## Mg3AgSb3 in Cm
PET-MAD, harmonic, at constant volume, on a structure that the potential relaxed and DFT didn't results
harmonic heat capacity at 298 K by a learned potential: 167.3 J/(mol K)